Computed values

With r2SCAN, we obtain for Cu2SiTe3 [Cc] (temperature: 600, carriers: electrons, doping: 19) a share of polar phonons in the pure crystal's scattering of electrons at 600 K of 50 %, a rate at which polar phonons scatter electrons in the pure crystal at 600 K of 20.6 per ps, a conductivity with 10¹⁹ electrons per cm³ at 600 K by AMSET of 85 S/cm, an electrons' deformation potential of 4.5 eV and an electronic permittivity, as AMSET was given it of 14.6.